DFT results

## GaY3N4 in P-43m, No. 215
DFT-LDA results
unit cell volume: 125.7 Å³
number of formula units Z: 1

## MgSc2Ti in P4/mmm, No. 123
SCAN results
unit cell volume: 87.58 Å³
number of formula units Z: 1
volume per atom: 21.89 Å³

## ScAsS in Pnma
r²SCAN+rVV10 results
unit cell volume: 216.1 Å³
number of formula units Z: 4

## Mn2CrO6 in P-31m, No. 162
r²SCAN results
unit cell volume (9 atoms): 81.81 Å³
volume per atom: 9.090 Å³

## ZnTeO4 in Pbcn, No. 60
r²SCAN results
unit cell volume (24 atoms): 269.3 Å³
volume per atom: 11.22 Å³

## BaHgO2 in R-3m, No. 166
r²SCAN results
unit cell volume (hexagonal axes, Z = 3): 286.0 Å³

## CrNb3C2N2 in P3m1
MACE-MPA-0 (machine-learned potential) results
unit cell volume: 85.17 Å³
number of atoms in the cell: 8
volume per atom: 10.65 Å³

## La4SbP2 in Cmcm, No. 63
r²SCAN+rVV10 results
unit cell volume: 870.2 Å³
number of formula units Z: 4
volume per atom: 31.08 Å³

## TaV7N8 in Fmm2, No. 42
DFT-LDA results
unit cell volume (Z = 4): 548.0 Å³
volume per atom: 8.562 Å³

## RbBaTl4 in P6/mmm, No. 191
r²SCAN results
unit cell volume (Z = 1): 226.1 Å³
volume per atom: 37.69 Å³

## chalcopyrite CdSnAs2
rSCAN results
unit cell volume (Z = 4): 452.9 Å³

## PbZn4Te5 in I-4m2, No. 119
MS0 results
unit cell volume: 628.0 Å³
number of formula units Z: 2

## Au4PF in P-43m, No. 215
GGA-PBEsol results
unit cell volume (6 atoms): 131.4 Å³

## Cs6Na3Cl2 in P4/mbm, No. 127
r²SCAN+rVV10 results
unit cell volume: 1341 Å³
number of atoms in the cell: 22

## In2Ga3As4Sb in R3m, No. 160
GFN1-xTB (tight binding) results
unit cell volume (hexagonal axes): 778.3 Å³
number of formula units Z: 3

## Mg2ZnAs2 in P3m1, No. 156
r²SCAN results
unit cell volume: 100.1 Å³
number of formula units Z: 1

## BiScO3 in P6_3/mmc, No. 194
GGA-PBE results
unit cell volume: 149.8 Å³
number of atoms in the cell: 10
volume per atom: 14.98 Å³

## C15 MgZn2 in Fd-3m
optB88-vdW results
unit cell volume (Z = 8): 397.1 Å³

## WTeSe in Pm, No. 6
PBE+D3(BJ) results
unit cell volume: 269.4 Å³
number of atoms in the cell: 12

## TaNTe in R-3m, No. 166
optPBE-vdW results
unit cell volume (hexagonal axes, Z = 6): 350.7 Å³
volume per atom: 19.49 Å³

## BaCoPtO4 in Cm, No. 8
r²SCAN+U results
unit cell volume (56 atoms): 785.7 Å³
volume per atom: 14.03 Å³

## Nb2AlC MAX phase in P63/mmc
r²SCAN results
unit cell volume: 116.4 Å³
number of atoms in the cell: 8
volume per atom: 14.54 Å³

## Y6As2SbBi3 in C2/m, No. 12
r²SCAN results
unit cell volume: 693.0 Å³
number of atoms in the cell: 24

## GdPtZn2Ga2 in Cmcm, No. 63
r²SCAN+rVV10 results
unit cell volume (Z = 4): 423.1 Å³